DFT results

With r2SCAN, we obtain for MgZr3Ti2 (space group P4/mmm) a states at the Fermi level of 1.01 per eV per atom.
With r2SCAN, we obtain for Zr₂TiAu (space group Ama2, no. 40) a sizes of spin moments (with spin-orbit coupling, Ti) of 0.56 μB.
Calculations on Li2O (space group Pnma) with r2SCAN yield a shear modulus of 51 GPa and a Young's modulus of 126 GPa. Experimentally, Li2O (Fm-3m) has a Young's modulus of 140 GPa (ceramic).
With r2SCAN+rVV10, we obtain for KHoS₂(10-14) covered by Co₂MnSn(100) (remark: this method failed a lab check: work of separation) a work of separation of 1.24 J/m².
Calculations on electrons in Li2CdSiO4 (space group Pmn21) with HSE06+SOC yield a Seebeck coefficient at 600 K (doping 1e+18 per cm³) of -477 μV/K, a Seebeck coefficient at 600 K (doping 1e+19 per cm³) of -282 μV/K and a Seebeck coefficient at 600 K (doping 1e+20 per cm³) of -112 μV/K.
With r2SCAN+rVV10, we obtain for I4/mmm WSi2(001) on P63mc ZnO(10-10) a shortest distance across of 1.71 Å and an interface dipole of 0.29 eV.
Calculations on Rb₂Pu₂TiSe₆ (space group C2/m, no. 12) with r2SCAN+rVV10 yield an energy above hull of 48 meV/atom, a cohesive energy of 4.38 eV/atom, a density of 5.68 g/cm³ and a formation energy with spin-orbit coupling of -1.620 eV/atom.
With HSE06, we obtain for Cs₂ZnF₄ (space group I4/mmm, no. 139) a calculated least direct gap of 7.86 eV and a calculated band gap with spin-orbit coupling of 6.94 eV.
With r2SCAN, we obtain for Sc₆NS₅ (space group C2/m, no. 12) a unscreened plasma energy of free electrons of 3.70 eV, a least unscreened plasma energy over polarisations of 3.33 eV, a lowest plasmon of 11.81 eV, a plasmonic quality −ε1/ε2 at 633 nm of 0.78, a sunlight absorbed by an opaque piece of 45 % and a daylight through a 10 nm film of 68 %.
Calculations on CuAu₆Zn₈ (space group R-3, no. 148) with r2SCAN yield a formation energy of -0.2 eV/atom.
With SevenNet-0 (machine-learned potential), we obtain for TiW (space group Amm2, no. 38) a volume of 16 Å³/atom.
With HSE06+SOC, we obtain for the Ga₀.₃₇₅Al₀.₆₂₅N/In₀.₀₆₂₅Al₀.₆₈₇₅Ga₀.₂₅N heterojunction, pseudomorphic on GaN(10−10) (remark: this method failed a lab check: barrier for holes) a hole barrier from the first layer into the second of -0.0831 eV.
Calculations on copper antimony disulphide (space group P-1, no. 2) with r2SCAN+rVV10 yield a quadrupole coupling size (Sb) of 272 MHz and a highest NQR line (Sb) of 79.1 MHz.
Calculations on CaSn₂F₆ (space group P-1, no. 2) with r2SCAN+rVV10 yield an electron mass within layers of 0.74 m_e, an electron density of states mass of 1.7 m_e, an effective density of conduction states at 300 K of 5.6e+19 per cm³, a distance to the next conduction band of 0.80 eV, a hole mass of 2.3 m_e and a hole mass within layers of 1.7 m_e.
Calculations on a self-trapped hole (STH) in Cu₂In₂TeS₃ (space group C2, no. 5) with r2SCAN (remark: no self-trapped carrier was found) yield a trapping energy of 0.00 eV.
Calculations on rock-salt muriate of potash (space group Fm-3m, no. 225) with r2SCAN+rVV10 (remark: of the electrons alone, at long wavelengths) yield a refractive index of 1.51 and a birefringence of 0.000. Measurements on it find a refractive index of 1.47 (infrared).
Calculations on p-type carriers in BeZnSn₂As₄ (space group I-42m, no. 121) with HSE06+SOC yield a highest power factor over relaxation time (with a coefficient of at least 100 microvolt per K, 300 K) of 4.5 ×10¹⁰ W/(m K² s) and a highest power factor over relaxation time (with a coefficient of at least 100 microvolt per K, 600 K) of 25 ×10¹⁰ W/(m K² s).
Calculations on silicon(IV) oxide (space group Ama2, no. 40) with r2SCAN yield a lowest optical phonon at the zone centre (negative if imaginary) of 30.57 cm⁻¹.
Calculations on rhenium dioxytrifluoride (space group P2₁/c, no. 14) with r2SCAN and r2SCAN+rVV10 yield a static dielectric constant of 6.
Calculations on iron(III) arsenate (space group P-1, no. 2) with r2SCAN+U yield a mean phonon frequency (Fe) of 264 cm-1, a mean phonon frequency (As) of 325 cm-1 and a mean phonon frequency (O) of 467 cm-1.
With r2SCAN, we obtain for Sc₆MnSb₂ (space group P-62m, no. 189) a sizes of spin moments (with spin-orbit coupling, Sc) of 0.44 μB, a sizes of spin moments (with spin-orbit coupling, Mn) of 3.44 μB and a net spin moment (with spin-orbit coupling) of 1.23 μB per formula unit.
With r2SCAN, we obtain for gold-197 Mössbauer spectra of Sc₄AuAl₁₂ (space group Im-3m, no. 229) a quadrupole splitting (Au) of 0.00 mm/s.
Calculations on CsYHgF₆ (space group P312, no. 149) with HSE06+BSE yield a binding energy of the lowest direct exciton of 2.280 eV, an energy of the lowest bright exciton of 3.829 eV and a refractive index at 589 nm with excitons of 1.546.
With r2SCAN, we obtain for Fe₂BeP (space group Fm-3m, no. 225) a mean Bader charge (Fe) of -0.43 e, a mean Bader charge (Be) of 1.60 e and a mean Bader charge (P) of -0.73 e.
With PBEsol, we obtain for CaPd₂AsP₃ (space group Imm2, no. 44) a volume of 19 Å³/atom.
Calculations on neutral V_P (6-fold site) in CaRu₆P₄ (space group P-6m2, no. 187) (supercell size: 33 atoms, reference: pure elements) with PET-OMat-S (machine-learned potential) yield a formation energy of 4.3 eV.
With r2SCAN, we obtain for ordered AuIn₀.₅Al₀.₅ (space group P2₁/m, no. 11) a quadrupole coupling size (Al) of 5.43 MHz and a highest NQR line (Al) of 1.48 MHz.
With r2SCAN, we obtain for NiRuIr (space group Ama2, no. 40) an electrons per atom (filled shells, Ni 3d) of 8.8, a band centre from the Fermi level (filled shells, Ni 3d) of -2.14 eV, an electrons per atom (filled shells, Ru 4d) of 7.2, a band centre from the Fermi level (filled shells, Ru 4d) of -3.51 eV, an electrons per atom (filled shells, Ir 5d) of 7.8 and a band centre from the Fermi level (filled shells, Ir 5d) of -4.08 eV.
Calculations on Mn3BrCl7 (space group P3m1) with r2SCAN+U+rVV10 yield a site moments (Mn) of 4.08 μB and a site moments (Br) of 0.07 μB.
Calculations on GdYH₂O₂ (space group P-4m2, no. 115) (temperature: 300) with r2SCAN (remark: without scattering by spins) yield a lattice thermal conductivity in its best direction at 300 K by the Boltzmann equation in r2SCAN of 24.96 W/(m K), a mean lattice thermal conductivity with one isotope of each element at 300 K by the Boltzmann equation in r2SCAN of 24.12 W/(m K), a lattice thermal conductivity along a at 300 K by the Boltzmann equation in r2SCAN of 24.96 W/(m K), a lattice thermal conductivity along b at 300 K by the Boltzmann equation in r2SCAN of 24.96 W/(m K) and a lattice thermal conductivity along c at 300 K by the Boltzmann equation in r2SCAN of 21.61 W/(m K).
Calculations on CrMn₂Ir (space group Fm-3m, no. 225) with r2SCAN (remark: doubtful: the run may have ended in a false, metastable or unconverged electronic or spin state) yield a density of 10.09 g/cm³, a mean distance to the nearest neighbour of 2.665 Å, a lattice constant a of 6.155 Å and a mean distance from the Ir site to its 8 nearest neighbours of 2.665 Å.
With r2SCAN, we obtain for YHPo (space group P-6m2, no. 187) an electron mass (in the ab plane) of 0.49 m_e and an electron mass (along c) of 0.65 m_e.